First-principles data

At the MS2 level, monteponite (CdO) (remark: the same as without the splitting, since it is a metal in MS2) shows a highest phonon at Γ with LO-TO splitting of 262 cm⁻¹. In the lab, it shows a zone-centre LO phonon of 65.5 meV.
According to DFT (LDA), BiTeI in P3m1 has a highest phonon at Γ with LO-TO splitting of 154 cm⁻¹.
At the revPBE+D3 level, TmPO4 in I41/amd shows a highest phonon at Γ with LO-TO splitting of 1161 cm⁻¹.